First-principles data

Formula; Space group; Method; Sommerfeld constant [mJ/(mol K²)]
LaMnRuP2; F222; PBEsol+DMFT; 7.025
Cr₄Cu₂CN; Pmm2, no. 25; PBEsol+DMFT; 23.000